Calculated properties

compound, symmetry, theory, result
In4CuSbS8, #160, r2SCAN, orbital-resolved DOS at EF for Cu 3d (eV⁻¹ per Cu atom) 0.025; orbital-resolved DOS at EF for In 5s (eV⁻¹ per In atom) 0.001; orbital-resolved DOS at EF for In 5p (eV⁻¹ per In atom) 0.001; orbital-resolved DOS at EF for Sb 5s (eV⁻¹ per Sb atom) 0.045; orbital-resolved DOS at EF for Sb 5p (eV⁻¹ per Sb atom) 0.005; orbital-resolved DOS at EF for S 3p (eV⁻¹ per S atom) 0.020
Ru2Ta2La, #139, r2SCAN, orbital-resolved DOS at EF for La 5d (eV⁻¹ per La atom) 0.76; orbital-resolved DOS at EF for La 4f (eV⁻¹ per La atom) 0.069; orbital-resolved DOS at EF for Ta 5d (eV⁻¹ per Ta atom) 0.82; orbital-resolved DOS at EF for Ru 4d (eV⁻¹ per Ru atom) 0.38
Pt2Ni9Sb, #123, r2SCAN, orbital-resolved DOS at EF for Ni 3d (eV⁻¹ per Ni atom) 1.27; orbital-resolved DOS at EF for Pt 5d (eV⁻¹ per Pt atom) 0.49; orbital-resolved DOS at EF for Sb 5s (eV⁻¹ per Sb atom) 0.053; orbital-resolved DOS at EF for Sb 5p (eV⁻¹ per Sb atom) 0.27
filled β-Mn-type Pd2Mo3N, -, r2SCAN, orbital-resolved DOS at EF for Mo 4d (eV⁻¹ per Mo atom) 0.36; orbital-resolved DOS at EF for Pd 4d (eV⁻¹ per Pd atom) 0.16; orbital-resolved DOS at EF for N 2p (eV⁻¹ per N atom) 0.071
NbRh4Zn3, P4/mmm, r2SCAN, orbital-resolved DOS at EF for Nb 4d (eV⁻¹ per Nb atom) 0.31; orbital-resolved DOS at EF for Rh 4d (eV⁻¹ per Rh atom) 0.30; orbital-resolved DOS at EF for Zn 3d (eV⁻¹ per Zn atom) 0.008
RuFe3Sc2, #194, r2SCAN, orbital-resolved DOS at EF for Sc 3d (eV⁻¹ per Sc atom) 0.30; orbital-resolved DOS at EF for Fe 3d (eV⁻¹ per Fe atom) 0.34; orbital-resolved DOS at EF for Ru 4d (eV⁻¹ per Ru atom) 0.34
La15Rh5Cd2, R3m, r2SCAN, orbital-resolved DOS at EF for La 5d (eV⁻¹ per La atom) 1.03; orbital-resolved DOS at EF for La 4f (eV⁻¹ per La atom) 0.091; orbital-resolved DOS at EF for Rh 4d (eV⁻¹ per Rh atom) 0.23; orbital-resolved DOS at EF for Cd 4d (eV⁻¹ per Cd atom) 0.011
Ca3Ag2In9, Immm, r2SCAN, orbital-resolved DOS at EF for Ca 3d (eV⁻¹ per Ca atom) 0.24; orbital-resolved DOS at EF for Ag 4d (eV⁻¹ per Ag atom) 0.037; orbital-resolved DOS at EF for In 5s (eV⁻¹ per In atom) 0.050; orbital-resolved DOS at EF for In 5p (eV⁻¹ per In atom) 0.19
AlZrPd2, #166, r2SCAN, orbital-resolved DOS at EF for Pd 4d (eV⁻¹ per Pd atom) 0.28; orbital-resolved DOS at EF for Zr 4d (eV⁻¹ per Zr atom) 0.88; orbital-resolved DOS at EF for Al 3p (eV⁻¹ per Al atom) 0.41
CrNbB4, #191, r2SCAN, orbital-resolved DOS at EF for Nb 4d (eV⁻¹ per Nb atom) 0.48; orbital-resolved DOS at EF for Cr 3d (eV⁻¹ per Cr atom) 0.68; orbital-resolved DOS at EF for B 2p (eV⁻¹ per B atom) 0.070
TiZr3Hf3N8, #166, r2SCAN, orbital-resolved DOS at EF for Hf 5d (eV⁻¹ per Hf atom) 0.27; orbital-resolved DOS at EF for Zr 4d (eV⁻¹ per Zr atom) 0.50; orbital-resolved DOS at EF for Ti 3d (eV⁻¹ per Ti atom) 0.63; orbital-resolved DOS at EF for N 2p (eV⁻¹ per N atom) 0.091
MgRhCuAu, Pmmm, r2SCAN, orbital-resolved DOS at EF for Rh 4d (eV⁻¹ per Rh atom) 1.28; orbital-resolved DOS at EF for Cu 3d (eV⁻¹ per Cu atom) 0.24; orbital-resolved DOS at EF for Au 5d (eV⁻¹ per Au atom) 0.12